In5AsP4 (space group Cmc21) | r²SCAN+rVV10 | unit cell volume: 1039 Å³ | number of formula units Z: 4
ZrGa4O8 (space group C2/m, No. 12) | HSE06 | cell volume V (26 atoms): 306.5 Å³
CsH2PO4 (space group P21) | PBE | unit cell volume: 248.1 Å³ | number of atoms in the cell: 16
C18H10FeN6Ni (space group Pnnm) | r²SCAN+rVV10 | cell volume (72 atoms): 797.8 Å³
In2IrSr2 (space group C2/m, No. 12) | r2SCAN | volume of the conventional unit cell: 579.0 Å³ | number of atoms in the cell: 20 | volume per atom: 28.95 Å³
WVCa2O6 (space group P2_1/c, No. 14) | r²SCAN+U | cell volume (20 atoms): 233.2 Å³ | volume per atom: 11.66 Å³
PdAl7 (space group Cmcm) | r2SCAN | cell volume: 500.2 Å³ | number of formula units Z: 4
kesterite ZnCu2SiS4 (space group I-4, No. 82) | PET-OMAD-S (machine-learned potential) | volume of the conventional unit cell (16 atoms): 280.9 Å³ | volume per atom: 17.55 Å³
ZnMgGe2O6 (space group R3, No. 146) | PBE | conventional cell volume (hexagonal axes): 306.4 Å³ | number of formula units Z: 3 | volume per atom: 10.21 Å³
BaSi4O9 (space group C2) | PBEsol | cell volume V: 317.8 Å³ | number of formula units Z: 2 | volume per atom: 11.35 Å³
antifluorite Mg2C | LDA | cell volume: 154.6 Å³ | number of formula units Z: 4
ordered Sc0.75In0.25N (space group Pm-3m, No. 221) | LDA | unit cell volume: 90.70 Å³ | number of atoms in the cell: 8 | volume per atom: 11.34 Å³